At the r2SCAN level, YScPdZn (space group P4mm) shows a density of states at the Fermi energy of 0.59 per eV per atom.